Calculated properties

crystal; space group; method; refractive index at 589 nm (at 15° from c); refractive index at 589 nm (along b); refractive index at 589 nm (at 30° from a)
Ca₃MgN₆Pa₂; #12; r2SCAN shifted to the HSE06 gap; 2.53; 2.69; 2.70